Formula & Space group & Case & Theory & Remark & Result \\
\hline
dititanium nitride (Ti2N) & No. 164 & +3.6% shear, axes [112̄0] and [11̄00] & PBEsol+DMFT & - & γel 10.509 mJ/(mol K²) \\
Cr₅Ni₅Rh₂ & No. 12 & - & r²SCAN & - & distance to the convex hull 69 meV atom⁻¹; cohesive energy 4.28 eV/atom; DOS at EF 1.13 per eV per atom; Sommerfeld parameter γ from the bare DOS at EF 32.0 mJ/(mol K²); density 8.67 g cm⁻³ \\
amorphous Nb₀.₃₇Al₀.₃₅La₀.₂₈O₁.₈₇ & - & - & r2SCAN+rVV10 & a learned potential made the glass & phonon entropy at 300 K 2.31 k_B per atom; zero-point energy 72.8 meV atom⁻¹ \\
GaHfRh₂ & No. 71 & - & PBEsol+DMFT & - & γel 2.480 mJ/(mol K²) \\
YScPdPt & Amm2 & - & r²SCAN & - & distance to the convex hull 47 meV atom⁻¹; cohesive energy 5.58 eV/atom; DOS at EF 0.63 per eV per atom; Sommerfeld parameter γ from the bare DOS at EF 5.92 mJ/(mol K²); density 8.85 g cm⁻³; formation energy with SOC -1.078 eV/atom \\
Co₄P₂Zr & No. 136 & - & PBEsol+DMFT & - & γel 31.668 mJ/(mol K²) \\
Al₃FeSc₂ & No. 194 & - & r²SCAN & - & distance to the convex hull 0.0 meV atom⁻¹; cohesive energy 4.38 eV/atom; DOS at EF 0.69 per eV per atom; Sommerfeld parameter γ from the bare DOS at EF 9.84 mJ/(mol K²); density 3.67 g cm⁻³ \\
BInIr₂Ni & No. 123 & - & r²SCAN & - & distance to the convex hull 56 meV atom⁻¹; cohesive energy 5.70 eV/atom; DOS at EF 0.25 per eV per atom; Sommerfeld parameter γ from the bare DOS at EF 3.00 mJ/(mol K²); density 14.08 g cm⁻³; formation energy with SOC -0.186 eV/atom \\
CrEuO₆Te & No. 163 & - & r²SCAN & - & heat capacity Cv at 50 K 26.1 J/(mol K); heat capacity Cv at 100 K 64.8 J/(mol K); heat capacity Cv at 200 K 129.6 J/(mol K); heat capacity Cv at 298 K 167.4 J/(mol K); heat capacity Cv at 600 K 207.0 J/(mol K); heat capacity Cv at 1000 K 217.8 J/(mol K) \\
IrPt₅Sc₄ & No. 12 & - & r²SCAN & - & distance to the convex hull 80 meV atom⁻¹; cohesive energy 6.30 eV/atom; DOS at EF 0.36 per eV per atom; Sommerfeld parameter γ from the bare DOS at EF 8.5 mJ/(mol K²); density 13.25 g cm⁻³; formation energy with SOC -1.104 eV/atom \\
PdTiTeO6 & P-31c & - & r²SCAN & - & heat capacity Cv at 50 K 22.5 J/(mol K); heat capacity Cv at 100 K 62.1 J/(mol K); heat capacity Cv at 200 K 126.9 J/(mol K); heat capacity Cv at 298 K 165.6 J/(mol K); heat capacity Cv at 600 K 206.1 J/(mol K); heat capacity Cv at 1000 K 217.8 J/(mol K) \\
Ag₂BaS₂ & No. 164 & - & r²SCAN & - & 298.15 K entropy 215.15 J/(mol K) \\
Ag₁₄AlZn & No. 38 & - & r²SCAN & - & distance to the convex hull 21 meV atom⁻¹; cohesive energy 2.83 eV/atom; DOS at EF 0.32 per eV per atom; Sommerfeld parameter γ from the bare DOS at EF 12.0 mJ/(mol K²); density 9.81 g cm⁻³ \\
MnNiRhZn & No. 216 & - & r²SCAN & - & distance to the convex hull 8 meV atom⁻¹; cohesive energy 4.06 eV/atom; DOS at EF 0.35 per eV per atom; Sommerfeld parameter γ from the bare DOS at EF 3.28 mJ/(mol K²); density 9.14 g cm⁻³ \\
Au₂MgSr & No. 62 & - & r²SCAN & - & distance to the convex hull 0.0 meV atom⁻¹; cohesive energy 3.31 eV/atom; DOS at EF 0.43 per eV per atom; Sommerfeld parameter γ from the bare DOS at EF 4.00 mJ/(mol K²); density 8.55 g cm⁻³; formation energy with SOC -0.729 eV/atom \\
BiCoIn₂La & No. 123 & - & r2SCAN+rVV10 & - & distance to the convex hull 152 meV atom⁻¹; cohesive energy 3.79 eV/atom; DOS at EF 0.68 per eV per atom; Sommerfeld parameter γ from the bare DOS at EF 8.05 mJ/(mol K²); density 8.38 g cm⁻³; formation energy with SOC -0.395 eV/atom \\
BiCuO3 & Pnma & - & r²SCAN & - & volume V at T = 300 K 14.57 Å³/atom; theoretical density at a temperature of 300 K 7.30 g cm⁻³; static-lattice bulk modulus 43 GPa; bulk modulus (0 K) 42 GPa; bulk modulus (300 K) 41 GPa; Cp(300 K) 97.5 J/(mol K) \\
FeMn₅Nb₆ & No. 71 & - & r²SCAN & - & cohesive energy 4.91 eV/atom; DOS at EF 0.43 per eV per atom; Sommerfeld parameter γ from the bare DOS at EF 12.4 mJ/(mol K²); density 8.62 g cm⁻³ \\
LiNi₉Pd₂ & No. 164 & - & PBEsol+DMFT & - & γel 252.1 mJ/(mol K²) \\
La₂Pd₂Zn₃ & No. 12 & - & r²SCAN & - & distance to the convex hull 31 meV atom⁻¹; cohesive energy 3.56 eV/atom; DOS at EF 0.52 per eV per atom; Sommerfeld parameter γ from the bare DOS at EF 8.54 mJ/(mol K²); density 7.82 g cm⁻³ \\
amorphous Ca40Zr40Cu20 & - & - & r²SCAN & a learned potential made the glass; the alloy has partly unmixed & phonon entropy at 300 K 4.92 k_B per atom; zero-point energy 23.2 meV atom⁻¹ \\
Sc6MgZr & P4/mmm & - & r²SCAN & - & distance to the convex hull 62 meV atom⁻¹; cohesive energy 3.90 eV/atom; DOS at EF 1.35 per eV per atom; Sommerfeld parameter γ from the bare DOS at EF 25.52 mJ/(mol K²); density 3.27 g cm⁻³ \\
InN₂SbZr₄ & No. 187 & - & r²SCAN & - & distance to the convex hull 101 meV atom⁻¹; cohesive energy 5.87 eV/atom; DOS at EF 0.52 per eV per atom; Sommerfeld parameter γ from the bare DOS at EF 9.76 mJ/(mol K²); density 7.46 g cm⁻³; formation energy with SOC -1.212 eV/atom \\
LiV2N3 & Cmcm & - & r2SCAN, harmonic, at constant volume & - & constant-volume heat capacity at 298 K (r2SCAN, harmonic approximation) 108.0 J/(mol K) \\